Computed values

r²SCAN run on V2Si2O7 (P-1) finished: conventional cell volume (11 atoms) = 118.5 Å³